Calculated properties

Bi4Se7S (Cm, No. 8) by PET-OMAD-S+D3(BJ) (machine-learned potential) → cell volume V 588.9 Å³, number of atoms in the cell 24
MgMnGe (P4/nmm, No. 129) by DFT (PBEsol) → cell volume V 94.45 Å³, number of atoms in the cell 6